Computed values

When 1T-hafnium ditelluride is calculated with BEEF-vdW, the longitudinal speed of sound is 2.23 km/s, the transverse speed of sound is 1.40 km/s and the Debye temperature is 133 K.

When niobium is calculated with PBE, the longitudinal speed of sound is 4.95 km/s, the transverse speed of sound is 1.80 km/s and the Debye temperature is 225 K. When it is measured, the longitudinal speed of sound is 5100 m/s, or 5.1 km/s (bcc, 293 K), the transverse speed of sound is 2100 m/s (bcc) and the Debye temperature is 281 K.